First-principles data

1. CsCl-type NdCd (100) on top of rock-salt CdO (100): r²SCAN+rVV10 (remark: this method failed a lab check: work of separation) work of separation 2.30 J/m²
2. GeSi2As3 (space group C2/m): r²SCAN+rVV10 shifted to the HSE06 gap computed onset above band gap 0.47 eV, onset of direct absorption at 10 per μm 2.56 eV, direct absorption at 589 nm 2.8 per μm, efficiency of an ideal solar cell 0.5 μm thick by direct absorption 20.4 %
3. CaYAgIn (space group F-43m): r²SCAN permittivity at 633 nm (ε1) 1.2, permittivity at 633 nm (ε2) 14
4. KNbO(P2O7) (space group P2_1/c): r²SCAN shifted to the HSE06 gap onset of direct absorption at 1 per μm 5.19 eV, computed onset above band gap 0.00 eV, onset of direct absorption at 10 per μm 5.23 eV, direct absorption at 589 nm 0.00 per μm, efficiency of an ideal solar cell 0.5 μm thick by direct absorption 0.0 %
5. Sr2AlAsO6 (space group Fm-3m), +1% uniaxial strain along [111]: r²SCAN+D3(BJ)-ATM static permittivity 17.3
6. BeZnSeTe (space group R3m): PBEsol on HSE06 bands + spin-orbit coupling (remark: doubtful) electron mobility at 300 K (mean over directions) 717.8 cm²/(V s), electron mobility at 300 K (in the basal plane) 709.2 cm²/(V s), electron mobility at 300 K (along c) 734.8 cm²/(V s), electron mobility at 300 K (along the stress) 709.2 cm²/(V s), electron mobility at 300 K (across the stress, on average) 722.0 cm²/(V s), hole mobility at 300 K (mean over directions) 203.8 cm²/(V s)
7. Li3Cu2Ge2 (space group R-3m): r²SCAN plasma frequency 5.94 eV, rms Fermi velocity 8.87 ×10⁵ m/s, resistivity times mean free path 12.9 ×10⁻¹⁶ Ω m², lowest plasma frequency 5.35 eV, highest plasma frequency 6.22 eV, resistivity times mean free path along best axis 11.9 ×10⁻¹⁶ Ω m²
8. CaPtAu2 (space group P4/mmm): rev-vdW-DF2 volume 18.2 Å³/atom
9. CaCuMnSe3 (space group P2_1/m): r²SCAN nearest neighbours (Cu–Se) 2.43 Å, nearest neighbours (Mn–Se) 2.57 Å, nearest neighbours (Ca–Se) 2.96 Å
10. KPdF3 (space group Pm-3m): r²SCAN (remark: has imaginary modes; without LO-TO splitting) top optical phonon 463 cm-1
11. LiGaO2 (lithium gallate) (space group I-42d): HSE06+BSE refractive index at 589 nm with excitons 1.896; vs measured: LiGaO2 (Pna21): refractive index = 1.7311 (single crystal, at 620 nm, least principal value)
12. In3Al3P2Sb4 (space group P3m1): GAM lowest optical phonon at the zone centre (negative if imaginary) 29.09 cm⁻¹
13. amorphous Si-B-Ca-O-N (cation ratio Si:B:Ca = 71:21:8, N/(N+O) = 0.2): r²SCAN+rVV10 (remark: a learned potential made the glass) mean Born charge (B) 2.10 e, mean Born charge (Ca) 2.37 e, mean Born charge (N) -1.98 e, mean Born charge (O) -1.69 e, mean Born charge (Si) 3.18 e
14. Mg2ZrO4 (space group C2/m), holes: HSE06 + spin-orbit coupling Seebeck coefficient at 900 K (doping 1e+18 per cm³) 817 μV/K, Seebeck coefficient at 900 K (doping 1e+19 per cm³) 619 μV/K, Seebeck coefficient at 900 K (doping 1e+20 per cm³) 423 μV/K, Seebeck coefficient at 900 K (doping 1e+21 per cm³) 244 μV/K
15. YFe3 (space group P6_3/mmc): r²SCAN highest mode slope 4.5 cm-1/GPa, highest mode Gruneisen parameter 1.66, least Gruneisen parameter of modes from 50 cm-1 0.53, bulk modulus 106 GPa
16. Ca2RhZn3 (space group P6_3/mmc): r²SCAN interband ε2 (0.5 eV) 66, interband ε2 (0.75 eV) 42, interband ε2 (1 eV) 40, interband ε2 (1.25 eV) 29, interband ε2 (1.5 eV) 20, interband ε2 (2 eV) 15
17. La2NiRh3As4 (space group P-4m2): r²SCAN energy of formation -1.00 eV/atom
18. LaNbRh2Bi2 (space group Pmn2_1): r²SCAN electrons per atom (filled shells, Rh 4d) 8.4, band centre from the valence band top (filled shells, Rh 4d) -2.55 eV, electrons per atom (filled shells, Bi 6s) 1.6, band centre from the valence band top (filled shells, Bi 6s) -11.12 eV, electrons per atom (filled shells, Bi 6p) 3.5, band centre from the valence band top (filled shells, Bi 6p) -2.89 eV
19. La3RhIn3Si2 (space group P-62m): r²SCAN interband ε2 (0.5 eV) 11, interband ε2 (0.75 eV) 15, interband ε2 (1 eV) 20, interband ε2 (1.25 eV) 20, interband ε2 (1.5 eV) 31, interband ε2 (2 eV) 26
20. LaMg2NbN4 (space group Pmn2_1), at 300 K: r²SCAN cubic forces at classical thermal displacements percent of harmonic 15, four phonon percent of heat carrying phonons scattering 3, tunnelling percent of conductivity 2
21. Ni8CuAu3 (space group P-6m2): GGA-PBEsol (remark: doubtful) net moment 0.26 μB/atom
22. alpha-quartz silica (space group P3_221), fluorine-vacancy pair (F_O–V_Si): r²SCAN (remark: the host may rearrange around v_Si(-2)) binding energy (positive if they attract) (F_O(+1) + v_Si(-2) → F_O–v_Si(-1)) 5.13 eV
23. Tl2BiAuBr6 (space group P1): r²SCAN shifted to the HSE06 gap + spin-orbit coupling refractive index at long wavelengths 2.30, electronic permittivity 5.30, refractive index at 589 nm 2.49, birefringence at long wavelengths 0.130, birefringence at 589 nm 0.157, Abbe number 7.5
24. amorphous Co61Cr26Zr13: r²SCAN (remark: a learned potential made the glass) density 7.85 g/cm³